WTl2O6 (space group Pbcn) / r2SCAN / computed band gap 0.79 eV